DFT results

At the r²SCAN+rVV10 level, ordered Cs₀.₄K₀.₆H in No. 12 shows a ⟨V_Bader⟩(Cs) of 42.3 Å^3, a ⟨V_Bader⟩(K) of 24.2 Å^3 and a ⟨V_Bader⟩(H) of 20.3 Å^3. At the r²SCAN level, Mg14CrCu in Amm2 shows a ⟨V_Bader⟩(Mg) of 12.8 Å^3, a ⟨V_Bader⟩(Cr) of 50.0 Å^3 and a ⟨V_Bader⟩(Cu) of 46.6 Å^3. According to r²SCAN, Mg₄AuIn₂ in No. 139 has a ⟨V_Bader⟩(Mg) of 7.9 Å^3, a ⟨V_Bader⟩(Au) of 49.8 Å^3 and a ⟨V_Bader⟩(In) of 36.9 Å^3. According to r²SCAN+rVV10, C₈H₁₀N₁₆O₅ in No. 15 has a ⟨V_Bader⟩(C) of 7.0 Å^3, a ⟨V_Bader⟩(H) of 2.4 Å^3, a ⟨V_Bader⟩(O) of 15.3 Å^3 and a ⟨V_Bader⟩(N) of 12.2 Å^3. At the r²SCAN level, Ag₃AuZn₆ in No. 11 shows a ⟨V_Bader⟩(Ag) of 17.7 Å^3, a ⟨V_Bader⟩(Au) of 19.9 Å^3 and a ⟨V_Bader⟩(Zn) of 13.4 Å^3. At the r²SCAN level, Ca₂NiN₂ in No. 139 shows a ⟨V_Bader⟩(Ca) of 12.6 Å^3, a ⟨V_Bader⟩(Ni) of 18.0 Å^3 and a ⟨V_Bader⟩(N) of 16.7 Å^3. At the r²SCAN level, Mo₁₂Ga₂AlSi in No. 47 shows a ⟨V_Bader⟩(Mo) of 15.8 Å^3, a ⟨V_Bader⟩(Ga) of 13.5 Å^3, a ⟨V_Bader⟩(Al) of 8.3 Å^3 and a ⟨V_Bader⟩(Si) of 14.9 Å^3. According to r²SCAN, Ba₂Au₇Ga₂ in No. 12 has a ⟨V_Bader⟩(Ba) of 27.0 Å^3, a ⟨V_Bader⟩(Au) of 26.8 Å^3 and a ⟨V_Bader⟩(Ga) of 14.5 Å^3. At the r²SCAN+U level, Ca₂MnPtO₆ in No. 12 shows a ⟨V_Bader⟩(Ca) of 11.2 Å^3, a ⟨V_Bader⟩(Mn) of 6.7 Å^3, a ⟨V_Bader⟩(Pt) of 12.2 Å^3 and a ⟨V_Bader⟩(O) of 11.5 Å^3. At the r²SCAN level, Ta2Mo3 in P4/mmm shows a ⟨V_Bader⟩(Ta) of 15.4 Å^3 and a ⟨V_Bader⟩(Mo) of 17.1 Å^3. According to r²SCAN, Hf3Cu in Pm-3n has a ⟨V_Bader⟩(Hf) of 18.7 Å^3 and a ⟨V_Bader⟩(Cu) of 21.1 Å^3. At the r²SCAN level, Mg3Ni2Sn2 in R-3m shows a ⟨V_Bader⟩(Mg) of 6.6 Å^3, a ⟨V_Bader⟩(Ni) of 23.4 Å^3 and a ⟨V_Bader⟩(Sn) of 28.7 Å^3. According to r²SCAN, MgZr₂ in No. 166 has a ⟨V_Bader⟩(Mg) of 12.0 Å^3 and a ⟨V_Bader⟩(Zr) of 29.3 Å^3. At the r²SCAN+rVV10 level, Cs₃SnSb₃ in No. 8 shows a ⟨V_Bader⟩(Cs) of 42.7 Å^3, a ⟨V_Bader⟩(Sn) of 37.3 Å^3 and a ⟨V_Bader⟩(Sb) of 47.3 Å^3. At the r²SCAN+rVV10 level, Sr3RhP2 in Pnma shows a ⟨V_Bader⟩(Sr) of 20.5 Å^3, a ⟨V_Bader⟩(Rh) of 24.6 Å^3 and a ⟨V_Bader⟩(P) of 33.6 Å^3. At the r²SCAN level, Ba₂In₃Ge₂ in No. 12 shows a ⟨V_Bader⟩(Ba) of 28.4 Å^3, a ⟨V_Bader⟩(In) of 30.8 Å^3 and a ⟨V_Bader⟩(Ge) of 29.1 Å^3.